Simulation summary

According to r2SCAN, tetragonal cerium cobalt phosphide (CeCo2P2) in I4/mmm has a plasma frequency ωp of 0.49 eV, an rms Fermi velocity ⟨v_F²⟩^(1/2) of 0.91 ×10⁵ m/s, a product of electrical resistivity ρ and carrier mean free path λ of 205 ×10⁻¹⁶ Ω m², a smallest principal plasma frequency of 0.47 eV, a largest principal plasma frequency of 0.52 eV and a ρ0λ along the best axis of 176 ×10⁻¹⁶ Ω m².

According to r2SCAN, rhombohedral Zr-Cu-Al compound Zr3Cu2Al7 in R-3m has a plasma frequency ωp of 2.78 eV, an rms Fermi velocity ⟨v_F²⟩^(1/2) of 4.02 ×10⁵ m/s, a product of electrical resistivity ρ and carrier mean free path λ of 28.0 ×10⁻¹⁶ Ω m², a smallest principal plasma frequency of 2.72 eV, a largest principal plasma frequency of 2.82 eV and a ρ0λ along the best axis of 26.9 ×10⁻¹⁶ Ω m².

At the r2SCAN level, tetragonal Sc-Ir-Al compound ScIr2Al2 in P4/mbm shows a plasma frequency ωp of 4.86 eV, an rms Fermi velocity ⟨v_F²⟩^(1/2) of 5.71 ×10⁵ m/s, a product of electrical resistivity ρ and carrier mean free path λ of 12.5 ×10⁻¹⁶ Ω m², a smallest principal plasma frequency of 4.71 eV, a largest principal plasma frequency of 5.15 eV and a ρ0λ along the best axis of 10.3 ×10⁻¹⁶ Ω m².

At the r2SCAN level, tetragonal titanium cobalt nickel germanide (TiCoNiGe) in I-4m2 shows a plasma frequency ωp of 3.12 eV, an rms Fermi velocity ⟨v_F²⟩^(1/2) of 3.41 ×10⁵ m/s, a product of electrical resistivity ρ and carrier mean free path λ of 19.5 ×10⁻¹⁶ Ω m², a smallest principal plasma frequency of 2.65 eV, a largest principal plasma frequency of 3.89 eV and a ρ0λ along the best axis of 10.9 ×10⁻¹⁶ Ω m².